Crystal, Symmetry, Method, Result
SnWS4, Imma, MACE-MPA-0 (machine-learned potential), unit cell volume 532.7 Å³; number of formula units Z 4
B20 CoSi, P213, LAK, unit cell volume (Z = 4) 85.93 Å³
Sc3ZnN, Pm-3m, PET-MAD-S 1.6 (machine-learned potential), unit cell volume (5 atoms) 83.53 Å³
Ru2NiCu, R-3m, HSE06, unit cell volume (hexagonal axes) 148.7 Å³; number of atoms in the cell 12
W5Ag3, Cmm2, PET-OMat-S (machine-learned potential), unit cell volume (16 atoms) 266.6 Å³
NaNbO3, Pna21, LDA, unit cell volume (20 atoms) 227.2 Å³
AgNiPBr, R3m, PBEsol, "unit cell volume (hexagonal axes, 12 atoms) 213.0 Å³; volume per atom 17.75 Å³"
LiY3Pd2Ag2, R-3m, SevenNet-0 (machine-learned potential), "unit cell volume (hexagonal axes, Z = 3) 557.1 Å³"
Li2HgSiSe4, I-42m, SevenNet-0 (machine-learned potential), unit cell volume (16 atoms) 399.0 Å³
Ta9Os15Al8, F-43m, r2SCAN, unit cell volume (Z = 4) 1917 Å³; volume per atom 14.98 Å³
Li2MgSnGe2, R3m, PBE, unit cell volume (hexagonal axes) 388.0 Å³; number of atoms in the cell 18
brownmillerite-type Sr2In2O5, -, SevenNet-0 (machine-learned potential), unit cell volume 581.6 Å³; number of atoms in the cell 36
orthorhombic LaScO3, Pnma, r2SCAN, unit cell volume (Z = 4) 266.2 Å³
HfSn15H64, P1, rev-vdW-DF2, unit cell volume (Z = 1) 1248 Å³
Co, Fm-3m, PBE, unit cell volume 44.04 Å³; number of atoms in the cell 4
Mn4Rh2PdAu, Immm, r2SCAN, unit cell volume 233.3 Å³; number of atoms in the cell 16
chalcopyrite ZnSnP2, I-42d, r2SCAN, unit cell volume (16 atoms) 361.0 Å³
CsCl-type RuAl, -, MACE-MPA-0 (machine-learned potential), unit cell volume (2 atoms) 27.25 Å³
Fe6Ga, R-3m, r2SCAN, "unit cell volume (hexagonal axes, Z = 3) 250.3 Å³"
Ni3Fe, P4/nmm, r2SCAN, unit cell volume (Z = 2) 86.72 Å³
Ga2NP, R3m, PBEsol, unit cell volume (hexagonal axes) 186.6 Å³; number of atoms in the cell 12; volume per atom 15.55 Å³
LuZrOsCu, P4/nmm, r2SCAN, unit cell volume 145.2 Å³; number of formula units Z 2
CsZnP, P-6m2, r2SCAN, unit cell volume 84.74 Å³; number of atoms in the cell 3; volume per atom 28.25 Å³
SiS2, P21/c, r2SCAN+D4, unit cell volume 1712 Å³; number of formula units Z 24
Li(NH3)Cl, Pmn21, r2SCAN+rVV10, unit cell volume 143.3 Å³; number of atoms in the cell 12
MgLaAgGe2, F222, r2SCAN, unit cell volume (Z = 4) 430.1 Å³
BaCaMgWN4, Pca21, r2SCAN, unit cell volume 1023 Å³; number of atoms in the cell 64; volume per atom 15.98 Å³
Ba2Te3S, P1, mBEEF, unit cell volume 238.9 Å³; number of atoms in the cell 6
NiCu2, Cmcm, r2SCAN, unit cell volume 132.7 Å³; number of formula units Z 4
YScSbSe, R3m, r2SCAN, unit cell volume (hexagonal axes) 298.4 Å³; number of formula units Z 3
TaNiGa, I4mm, LDA, unit cell volume (6 atoms) 80.74 Å³
C5Si3, Amm2, r2SCAN, unit cell volume (Z = 2) 157.1 Å³; volume per atom 9.816 Å³